First-principles data

Within MACE-MPA-0 (machine-learned potential), tetragonal Sc3TiNi2 intermetallic (P4/mmm, no. 123) is found to have a volume of the unit cell of 103.6 Å³ and a number of atoms in the cell of 6.
Within SevenNet-l3i5 (machine-learned potential), GaAl3P2As2 (Amm2) is found to have a volume of the unit cell of 352.5 Å³ and a number of formula units Z of 2.